## Sc5CS5 (space group C2/m)
r2SCAN results
remark: metallic, and in good metals electrons carry most of the heat
Pugh's ratio B/G: 1.41
speed of sound (longitudinal): 7.58 km/s
transverse elastic wave velocity v_t: 4.58 km/s
average sound velocity: 5.06 km/s
T_Debye: 573 K
minimal lattice thermal conductivity (k_min): 1.3 W/(m K)

## kurnakovite (MgB3O3(OH)5·5H2O)
r²SCAN+rVV10 results
Pugh's ratio B/G: 2.17
speed of sound (longitudinal): 6.11 km/s
transverse elastic wave velocity v_t: 3.27 km/s
average sound velocity: 3.65 km/s
T_Debye: 555 K
minimal lattice thermal conductivity (k_min): 1.8 W/(m K)

## La4Ga3 (space group R-3)
r2SCAN results
remark: metallic, and in good metals electrons carry most of the heat
Pugh's ratio B/G: 3.69
speed of sound (longitudinal): 2.97 km/s
transverse elastic wave velocity v_t: 1.33 km/s
average sound velocity: 1.50 km/s
T_Debye: 147 K
minimal lattice thermal conductivity (k_min): 0.34 W/(m K)

## Y2ScInN (space group P4/mmm)
r2SCAN results
remark: metallic, and in good metals electrons carry most of the heat
Pugh's ratio B/G: 1.34
speed of sound (longitudinal): 5.88 km/s
transverse elastic wave velocity v_t: 3.60 km/s
average sound velocity: 3.97 km/s
T_Debye: 430 K
minimal lattice thermal conductivity (k_min): 0.96 W/(m K)

## VTeSe (space group C2/m)
r²SCAN+rVV10 results
remark: metallic, and in good metals electrons carry most of the heat
Pugh's ratio B/G: 2.34
speed of sound (longitudinal): 3.00 km/s
transverse elastic wave velocity v_t: 1.56 km/s
average sound velocity: 1.75 km/s
T_Debye: 181 K
minimal lattice thermal conductivity (k_min): 0.41 W/(m K)

## Sr2BN2F (space group Pnma)
r2SCAN results
Pugh's ratio B/G: 3.26
speed of sound (longitudinal): 5.10 km/s
transverse elastic wave velocity v_t: 2.38 km/s
average sound velocity: 2.68 km/s
T_Debye: 314 K
minimal lattice thermal conductivity (k_min): 0.85 W/(m K)

## Sr(OH)2·H2O (space group Pmc21)
r²SCAN+rVV10 results
Pugh's ratio B/G: 2.31
speed of sound (longitudinal): 5.16 km/s
transverse elastic wave velocity v_t: 2.70 km/s
average sound velocity: 3.03 km/s
T_Debye: 430 K
minimal lattice thermal conductivity (k_min): 1.3 W/(m K)

## Zr3Co2PdAl3 (space group P-62m)
r2SCAN results
remark: metallic, and in good metals electrons carry most of the heat
Pugh's ratio B/G: 2.19
speed of sound (longitudinal): 5.90 km/s
transverse elastic wave velocity v_t: 3.14 km/s
average sound velocity: 3.51 km/s
T_Debye: 411 K
minimal lattice thermal conductivity (k_min): 1.0 W/(m K)